crystal, space group, method, result
tetragonal Ca₈P₅Br, "I4̄, No. 82", r²SCAN, field gradient Vzz (Br) 0.69 ×10²¹ V/m²; field gradient's asymmetry (Br) 0.00; quadrupole coupling size (Br) 5.19 MHz; highest NQR line (Br) 2.59 MHz
ErPtAs, P63/mmc, r²SCAN, field gradient Vzz (As) -9.17 ×10²¹ V/m²; field gradient's asymmetry (As) 0.00; quadrupole coupling size (As) 69.0 MHz; highest NQR line (As) 34.5 MHz
hexagonal MgRu₆As₄, "P6̄m2, No. 187", r²SCAN, field gradient Vzz (Mg) -0.08 ×10²¹ V/m²; field gradient's asymmetry (Mg) 0.00; quadrupole coupling size (Mg) 0.370 MHz; highest NQR line (Mg) 0.111 MHz
orthorhombic BaAgSi₂, "Cmcm, No. 63", r²SCAN, field gradient Vzz (Ba) -1.65 ×10²¹ V/m²; field gradient's asymmetry (Ba) 0.32; quadrupole coupling size (Ba) 9.41 MHz; highest NQR line (Ba) 4.78 MHz; field gradient Vzz (Ag) 2.85 ×10²¹ V/m²; field gradient's asymmetry (Ag) 0.62
monoclinic Li₂ZnGeO₄, "Pc, No. 7", r²SCAN, field gradient Vzz (Zn) -1.53 ×10²¹ V/m²; field gradient's asymmetry (Zn) 0.04; quadrupole coupling size (Zn) 4.53 MHz; highest NQR line (Zn) 1.36 MHz; field gradient Vzz (Ge) -0.76 ×10²¹ V/m²; field gradient's asymmetry (Ge) 0.47
Zr2Fe3Ga4, Fmmm, r²SCAN, field gradient Vzz (Zr) -2.24 ×10²¹ V/m²; field gradient's asymmetry (Zr) 0.02; quadrupole coupling size (Zr) 9.51 MHz; highest NQR line (Zr) 2.85 MHz; field gradient Vzz (Ga) -6.99 ×10²¹ V/m²; field gradient's asymmetry (Ga) 0.63
rhombohedral W₂CrFe₃, "R3̄m, No. 166", r²SCAN, field gradient Vzz (Fe) -3.31 ×10²¹ V/m²; field gradient's asymmetry (Fe) 0.05
cheremnykhite (Pb₃Zn₃V₂TeO₁₄), -, r²SCAN, field gradient Vzz (Pb) -34.8 ×10²¹ V/m²; field gradient's asymmetry (Pb) 0.33; field gradient Vzz (Zn) -4.89 ×10²¹ V/m²; field gradient's asymmetry (Zn) 0.95; quadrupole coupling size (Zn) 14.4 MHz; highest NQR line (Zn) 3.85 MHz
BaCa4Ag2, P21/m, r²SCAN, field gradient Vzz (Ba) 3.26 ×10²¹ V/m²; field gradient's asymmetry (Ba) 0.60; quadrupole coupling size (Ba) 18.6 MHz; highest NQR line (Ba) 9.85 MHz
hexagonal CaRh₂Al₉, "P6/mmm, No. 191", r²SCAN, field gradient Vzz (Ca) -0.83 ×10²¹ V/m²; field gradient's asymmetry (Ca) 0.00; quadrupole coupling size (Ca) 0.817 MHz; highest NQR line (Ca) 0.175 MHz; field gradient Vzz (Rh) -2.20 ×10²¹ V/m²; field gradient's asymmetry (Rh) 0.00
tetragonal Sc₅Mg₂Pt₂Ag, "P4/mbm, No. 127", r²SCAN, field gradient Vzz (Mg) -0.41 ×10²¹ V/m²; field gradient's asymmetry (Mg) 0.67; quadrupole coupling size (Mg) 1.95 MHz; highest NQR line (Mg) 0.544 MHz
orthorhombic K₂BeF₄, "Pnma, No. 62", r²SCAN, field gradient Vzz (Be) 0.053 ×10²¹ V/m²; field gradient's asymmetry (Be) 0.99; quadrupole coupling size (Be) 0.067 MHz; highest NQR line (Be) 0.039 MHz
K2(N3)Br, P4/mbm, r²SCAN, field gradient Vzz (K) 0.191 ×10²¹ V/m²; field gradient's asymmetry (K) 0.00; quadrupole coupling size (K) 0.279 MHz; highest NQR line (K) 0.139 MHz; field gradient Vzz (Br) 0.74 ×10²¹ V/m²; field gradient's asymmetry (Br) 0.36
Ba4SrSb3O12, Im-3m, r²SCAN, field gradient Vzz (Ba) 3.45 ×10²¹ V/m²; field gradient's asymmetry (Ba) 0.00; quadrupole coupling size (Ba) 19.7 MHz; highest NQR line (Ba) 9.86 MHz; field gradient Vzz (Sr) 0.00 ×10²¹ V/m²; field gradient Vzz (Sb) -28.4 ×10²¹ V/m²
trigonal Rb₃BaMg₂Cl₉, "P3̄m1, No. 164", r2SCAN+rVV10, field gradient Vzz (Ba) -11.6 ×10²¹ V/m²; field gradient's asymmetry (Ba) 0.00; quadrupole coupling size (Ba) 66.1 MHz; highest NQR line (Ba) 33.0 MHz; field gradient Vzz (Mg) 0.077 ×10²¹ V/m²; field gradient's asymmetry (Mg) 0.00
tetragonal Ir₂TiGe, "I4/mmm, No. 139", r²SCAN, field gradient Vzz (Ti) -3.17 ×10²¹ V/m²; field gradient's asymmetry (Ti) 0.00; quadrupole coupling size (Ti) 18.9 MHz; highest NQR line (Ti) 4.06 MHz; field gradient Vzz (Ge) 3.75 ×10²¹ V/m²; field gradient's asymmetry (Ge) 0.00